Simulation summary

Cu<sub>2</sub>BeSnSe<sub>4</sub> (I-4, No. 82), at 600 K; DFT (r2SCAN); median free path (heat carriers) 54 nm; median speed (heat carriers) 2.2 km/s; median lifetime (heat carriers) 19 ps
Cu2HgSiTe3S (Cm), interstitial H; r²SCAN+rVV10 with HSE06 band edges; transition level above valence band (+1/-1) 0.45 eV; transition level below conduction band (+1/-1) 0.34 eV
pirquitasite (Ag<sub>2</sub>ZnSnS<sub>4</sub>) (I-4, No. 82), (001) surface plane, outermost layer a half layer of AgZn, subsurface 2 S, from the bulk band edges; hybrid DFT (HSE06); surface electron affinity 3.6 eV
Ni<sub>3</sub>CoSe<sub>2</sub>S<sub>2</sub> (Cmm2, No. 35); DFT (r2SCAN); volume 18 Å³/atom
P-4m2 InGaAs2(100) [zincblende (110)] on I-42d AgAlSe2(101); r²SCAN+rVV10; work of separation 0.54 J/m²; shortest distance across 2.46 Å; interface dipole -0.44 eV
TiAl(101) on Al2O3(100) (β-gallia structure); r²SCAN+rVV10 (remark: this method failed a lab check: a work of adhesion's change between two substrates); work of separation 0.820 J/m²; work of adhesion (at most twice the metal's surface energy) 0.825 J/m²; contact angle 127 degrees
Y<sub>2</sub>BiGaS<sub>6</sub> (P2<sub>1</sub>/m, No. 11); r²SCAN+rVV10; energy above hull 44 meV/atom; cohesive energy 4.77 eV/atom; density 4.27 g/cm³; formation energy with spin-orbit coupling -1.463 eV/atom
Mg<sub>2</sub>ZnO<sub>3</sub> (I4/mmm, No. 139), at 4 GPa; hybrid DFT (HSE06); theoretical band gap 4.4 eV
Cu3BiSe4 (Pmn21); MS-PBEl; density of states within about 0.4 eV of the Fermi level 0.606 states/eV per atom
SrHfO3 (R-3c); DFT-LDA; volume 13 Å³/atom
monoclinic HfO<sub>2</sub>, defect pair of N substituting for O and Ti substituting for Hf (N<sub>O</sub>–Ti<sub>Hf</sub>); DFT (r2SCAN); lowest energy found relative to the nearest pair (charge -1, 3.84 Å apart) 0.13 eV; lowest energy found relative to the nearest pair (charge -1, 4.02 Å apart) 0.18 eV; lowest energy found relative to the nearest pair (charge -1, 4.24 Å apart) 0.17 eV; lowest energy found relative to the nearest pair (charge -1, 4.36 Å apart) 0.18 eV; lowest energy found relative to the nearest pair (charge -1, 4.45 Å apart) 0.15 eV; lowest energy found relative to the nearest pair (charge -1, 4.49 Å apart) 0.07 eV
YSc<sub>2</sub>InN<sub>4</sub> (P4/mmm, No. 123), +2% biaxial strain in the (001) plane, other dimensions held; DFT (PBEsol) (remark: without LO-TO splitting); highest zone-center phonon 517 cm-1